DFT results

## Ge1 Si1 (Pmma, #51)
GFN1-xTB (tight binding) results
conventional cell volume: 92.39 Å³
number of atoms in the cell: 4
volume per atom: 23.10 Å³

## Hf1 Se1 (I41md, #109)
GGA-PBEsol results
conventional cell volume (Z = 4): 151.0 Å³

## LaFe2Ge2 (I4/mmm)
GGA-PBEsol results
conventional cell volume: 166.3 Å³
number of atoms in the cell: 10

## Rh1 Sn2 (Fm-3m, #225)
r2SCAN meta-GGA results
conventional cell volume (Z = 4): 255.5 Å³

## Co1 Re3 (P63/mmc, #194)
r2SCAN meta-GGA results
conventional cell volume (8 atoms): 108.3 Å³

## As3 Ga2 In2 Sb1 (R3m, #160)
HSE06 hybrid DFT results
conventional cell volume (hexagonal axes, 24 atoms): 653.7 Å³

## K1 Mg2 P2 Rb1 (P4/nmm, #129)
r²SCAN+rVV10 results
conventional cell volume (12 atoms): 305.0 Å³

## Na4LiMg2AlF12 (P21)
r2SCAN meta-GGA results
conventional cell volume (Z = 2): 431.2 Å³